Calculated properties

| formula | space group | theory | result |
|---|---|---|---|
| Ru2Rh2Pt intermetallic | P-3m1 | r2SCAN | CIE 1976 lightness 89; CIELAB a* 1; CIE 1976 b* coordinate 0.00; C* 1 |
| strontium rhodium boride SrRh2B2 | Fddd | r2SCAN | ρ (I ∥ a) at 300 K 26 uOhm cm; b-axis resistivity at 300 K 34 uOhm cm; electrical resistivity along the c axis at 300 K 73 uOhm cm |